DFT results

Task: estimate the r2SCAN+rVV10 result for rock-salt BaSe (Fm-3m).
Answer: net magnetic moment 0.00 μB/formula unit